Calculations on YNi2Ge2 (I4/mmm) with WC yield a unit cell volume (Z = 2) of 157.0 Å³ and a volume per atom of 15.70 Å³.
With r2SCAN, we obtain for antiperovskite Ti3InN a unit cell volume (Z = 1) of 73.45 Å³.
Calculations on AgVWO6 (#8) with r2SCAN yield a volume of the unit cell (18 atoms) of 233.3 Å³.
Calculations on WMoS2Se2 (#8) with GFN1-xTB (tight binding) yield a conventional cell volume of 436.8 Å³ and a number of formula units Z of 4.
Calculations on Y6O (#62) with r2SCAN yield a conventional cell volume (28 atoms) of 781.2 Å³.
Calculations on α-Ta with r2SCAN yield a unit cell volume (2 atoms) of 36.29 Å³.
Calculations on YCuZn5 (#123) with vdW-DF-C09 yield a conventional cell volume (7 atoms) of 115.8 Å³ and a volume per atom of 16.54 Å³.
Calculations on YBO2S (#36) with PBEsol yield a unit cell volume (Z = 4) of 362.8 Å³.
Calculations on Ti2RuZn (P4/mmm) with r2SCAN yield a volume of the unit cell (Z = 1) of 59.24 Å³.
With r2SCAN, we obtain for K2ZnGe2O6 (#20) a cell volume of 676.7 Å³ and a number of atoms in the cell of 44.
With MACE-MPA-0 (machine-learned potential), we obtain for NiSi2 (#164) a unit cell volume (3 atoms) of 38.38 Å³.
With r2SCAN, we obtain for Ba2Ga3Si (#187) a cell volume of 167.0 Å³, a number of formula units Z of 1 and a volume per atom of 27.84 Å³.
Calculations on WFe2Ni (#123) with EAM (force field) (remark: doubtful: it relaxed to a cell whose proportions differ from the given one's by over 8%) yield a volume of the unit cell (4 atoms) of 48.13 Å³.
Calculations on (C4H8S2)(Br2) (#2) with r2SCAN+D4 yield a volume of the unit cell of 210.4 Å³, a number of formula units Z of 1 and a volume per atom of 13.15 Å³.
Calculations on Cd2Si3Se6S2 (#3) with r2SCAN yield a unit-cell volume (13 atoms) of 339.2 Å³ and a volume per atom of 26.09 Å³.
Calculations on PdZr2SeS3 (#6) with r2SCAN yield a unit-cell volume (7 atoms) of 151.1 Å³.
Calculations on LaP7 (P21/c) with HSE06 yield a unit cell volume (Z = 4) of 649.3 Å³ and a volume per atom of 20.29 Å³.
With optB88-vdW, we obtain for GaBNSb (R3m) a unit-cell volume (hexagonal axes) of 178.7 Å³ and a number of formula units Z of 3.
Calculations on V3Al (#123) with r2SCAN+rVV10 yield a conventional cell volume of 54.72 Å³ and a number of formula units Z of 1.
Calculations on YNi2Ga2B (#123) with r2SCAN yield a unit cell volume of 84.60 Å³ and a number of formula units Z of 1.
With r2SCAN, we obtain for β-Ca3N2 a cell volume (hexagonal axes) of 542.7 Å³ and a number of atoms in the cell of 30.
With vdW-DF3-opt2, we obtain for monoclinic GeP (#12) a unit cell volume (24 atoms) of 495.8 Å³ and a volume per atom of 20.66 Å³.
With LDA, we obtain for Fe3Zn (Pm-3m) a unit-cell volume of 43.45 Å³ and a number of atoms in the cell of 4.
With r2SCAN, we obtain for TaV2Fe3 (#123) a unit cell volume (Z = 1) of 73.72 Å³.